DFT results

crystal; symmetry; system; method; remark; result
Au5In4Al; P1; -; r2SCAN meta-GGA; -; "mean Bader charge (Au) -0.84 e; mean Bader charge (In) 0.59 e; mean Bader charge (Al) 1.84 e"
Pr6CoBr10; P-1; -; r2SCAN+rVV10; 4f moments left out; net moment 0.00 μB per atom
BaPbTi2O6; Amm2, no. 38; -; DFT (PBEsol); -; mean electron mass 0.75 electron masses
VO2F; Pbam; -; r2SCAN+U; -; "shear modulus 20 GPa; Young's modulus 48 GPa"
Zr2NiRh; Amm2, no. 38; -; r2SCAN meta-GGA; -; bulk modulus 158 GPa
Sc3Mg2; P4/mmm, no. 123; -; r2SCAN meta-GGA; -; states at the Fermi level per eV per atom of its element (Sc 3d) 1.15
La2Pd4Al3Sn; P-4m2, no. 115; -; r2SCAN meta-GGA; -; resistivity times mean free path along worst axis 33.5 ×10⁻¹⁶ Ω m²
NiZn13; C2/m, no. 12; -; MACE-MPA-0 (machine-learned potential); -; volume 14.5 Å³ per atom
Sc3RhPd2; P4/mmm, no. 123; -; r2SCAN meta-GGA; -; "mean Bader basin volume (Sc) 10.6 Å³; mean Bader basin volume (Rh) 24.1 Å³; mean Bader basin volume (Pd) 24.3 Å³"
Ba2Au3In4Sb; P-4m2, no. 115; -; r2SCAN meta-GGA; -; "states at the Fermi level per eV per atom of its element (Ba 5d) 0.49; states at the Fermi level per eV per atom of its element (Au 5d) 0.077; states at the Fermi level per eV per atom of its element (In 5s) 0.042; states at the Fermi level per eV per atom of its element (In 5p) 0.43; states at the Fermi level per eV per atom of its element (Sb 5s) 0.024; states at the Fermi level per eV per atom of its element (Sb 5p) 0.35"
Sr2ZnPN; P21/m; -; r2SCAN meta-GGA; -; "field gradient Vzz (N) -2.52 ×10²¹ V/m²; field gradient's asymmetry (N) 0.97; quadrupole coupling size (N) 1.25 MHz; highest NQR line (N) 1.24 MHz"
C7H5NO4; P-1, no. 2; -; r2SCAN+rVV10 shifted to the HSE06 gap; -; "refractive index at 589 nm (at 44° from c) 1.59; refractive index at 589 nm (at 28° from a) 1.98; refractive index at 589 nm (at 17° from b) 2.02"
Li4MoO5; P-1, no. 2; -; r2SCAN meta-GGA; -; "mean on site force constant (Li) 58 N/m; mean on site force constant (Mo) 661 N/m; mean on site force constant (O) 219 N/m"
crystalline Re on top of amorphous HfSiO4, with 7 interfacial O atoms per nm²; -; -; r2SCAN meta-GGA; a learned potential made the glass; "work function of the parted electrode 5.533 eV; unrelaxed work of separation 0.756 J/m²"
SrZnOS; P63mc; -; DFT (PBEsol); -; volume 18.8 Å³ per atom
La2AsTe; P4/mmm, no. 123; -; r2SCAN meta-GGA; -; energy of formation -1.84 eV per atom
NbPd2Pt9; P4/mmm; -; r2SCAN meta-GGA; -; "reflectance (450 nm) 63 %; reflectance (550 nm) 69 %; reflectance (633 nm) 71 %; reflectance (650 nm) 71 %"
Hf4GeSe5; C2/m, no. 12; -; r2SCAN meta-GGA; -; band centre from the Fermi level (filled shells, Se 4p) -3.90 eV
Eu2(CO3)3; C2, no. 5; -; r2SCAN meta-GGA; -; magnetisation 0.70 T
Ca2PtSb; P2_1/m, no. 11; 121Sb Mössbauer effect; r2SCAN+rVV10; -; "isomer shift against InSb (Sb) 1.34 mm/s; quadrupole coupling (Sb) 5.07 mm/s; field gradient Vzz (Sb) -11.6 ×10²¹ V/m²; field gradient's asymmetry (Sb) 0.21"
CaY2Sn2; P4/mbm, no. 127; -; r2SCAN meta-GGA; -; "interband ε2 (3 eV) 12; interband ε2 (5 eV) 8.5"
a-Ta0.72Sr0.28O2.08; -; -; r2SCAN with HSE06's shift; a learned potential made the glass; "calculated Tauc gap 4.839 eV; refractive index at 633 nm 1.996"
NiMnO(BO3); Pc, no. 7; -; r2SCAN+U; -; "energy above hull 8 meV/atom; density 4.68 g/cm³"
La3CuGeS7; P63; N on S's site, site 6c at 0.11 0.59 0.73, in the growth that favours it most; r2SCAN with HSE06 band edges; further charges may be stable; formation energy with Fermi level in mid gap 2.24 eV